DFT results

Task: estimate the r2SCAN+D4 result for V₂CAs MAX phase.
Answer: lattice constant a 3.101 Å and c-axis length 11.217 Å
In experiments on it, a = 3.11, c = 11.3 Å (MAX phase).

Q: What does r2SCAN give for substitutional cadmium on the tin site in Ag1 Sn1 Zn1 Zr1 (space group Pmmm) (substitution level 1/8)?
A: The lattice constant a is 4.105 Å, the unit-cell parameter b is 4.239 Å, the c-axis length is 4.382 Å, the mean distance between the dopant and its 12 nearest neighbours is 2.969 Å and the lattice volume change on a per-atom basis is -0.052 %.

Q: What does r2SCAN give for Pd2 Te3 (space group R3̄)?
A: The lattice constant a is 7.102 Å, the c-axis length is 16.83 Å, the density is 8.072 g/cc and the mean nearest-neighbor separation is 2.718 Å.

Task: estimate the r2SCAN result for W substituting for Ga in wurtzite GaAs (space group P63mc) (1 in 24).
Answer: lattice constant a 3.998 Å, c-axis length 6.597 Å, mean distance between the dopant and its 4 nearest neighbours 2.444 Å and lattice volume change on a per-atom basis 0.448 %